Calculated properties

Ta2Rh3 (Fdd2) by r²SCAN => average Bader charge of Ta 1.36 e, average Bader charge of Rh -0.91 e
ZnAlAsSe (R3m) by DD-RSH-CAM with spin-orbit coupling => theoretical energy by which the lowest direct gap exceeds the band gap with the DD-RSH-CAM functional 0.00 eV
Sr$_8$Pd$_5$Au (I$\bar{4}$, No. 82), strontium-site barium (next to 1 Au and 2 Pd), 1 out of 16 by HSE06 => DOS near E$_F$ (about ±0.4 eV) 0.423 states/eV per atom
Ag2CdSiO4 (I-4) by r²SCAN => magnetization M 0.0 μB per atom
Ga3AlP2As2 (Amm2) by PET-OMat-S (machine-learned potential) => lattice thermal conductivity (κ$_{xx}$ + κ$_{yy}$ + κ$_{zz}$)/3 at 300 K 28.34 W/m-K, average κ$_L$ at 300 K (isotopically pure) 28.98 W/m-K
scandium(III) selenide (Sc$_2$Se$_3$) (R$\bar{3}$m, No. 166), temperature: 300 K by r2SCAN+rVV10 => intragrain lattice thermal conductivity along a for a grain size of 100 nm 5.3 W/m-K, κ$_L$ along b in a single 100 nm grain 5.3 W/m-K, intragranular κ$_{lat}$ along the c axis (grain size 100 nm) 0.68 W/m-K
AcUS4 (C2/c) by r2SCAN+rVV10 => theoretical energy band gap 1.0 eV
Na3HoSi2O7 (P63/m, no. 176) by HSE06 (remark: 4f levels left out) => theoretical energy band gap 5.7 eV
K$_3$Ge(OH)S$_3$·H$_2$O (P$\bar{1}$, No. 2), sulfur vacancy defect, chemical potentials from equilibrium with the compound's decomposition products, position 2i, (x, y, z) = (0.23, 0.27, 0.91) by r2SCAN with HSE06 band edges (remark: further charges may be stable) => energy of formation for net charge +2 with the electron chemical potential at the VBM -1.81 eV, energy of formation for net charge +1 with the electron chemical potential at the VBM 0.32 eV, energy of formation for net charge 0 with the electron chemical potential at the VBM 1.68 eV
NaFeGe2O6 (C2/c) by r2SCAN+U => one-dimensional rms displacement of Na atoms at 0 K 0.067 Å, one-dimensional rms displacement of Fe atoms at 0 K 0.039 Å, one-dimensional rms displacement of Ge atoms at 0 K 0.035 Å, one-dimensional rms displacement of O atoms at 0 K 0.058 Å
CrFe2Rh (I4/mmm) by PBEsol (remark: doubtful) => isotropic aggregate V$_P$ 5.456 km s⁻¹, aggregate shear-wave velocity V$_S$ 3.498 km s⁻¹, elastic-constant Debye temperature T$_D$ 502.6 K
β-lead(II) oxide, interstitial oxygen by DD-RSH-CAM => (2+/0) thermodynamic transition level above the valence band edge 1.02 eV, (2+/0) thermodynamic transition level below the conduction band edge 2.36 eV, (0/2−) thermodynamic transition level above the valence band edge 2.29 eV, (0/2−) thermodynamic transition level below the conduction band edge 1.09 eV